Within r2SCAN+U, trigonal MgMnTeO6 (P312, trigonal) is found to have a total magnetic moment per formula unit of 0.00 μ_B.